Simulation summary

Zn2SiGeSe6 [R3, no. 146], under uniaxial strain of +1.5% in the [0001] direction | rVV10 | lowest optical phonon at the zone centre (negative if imaginary) 58.71 cm⁻¹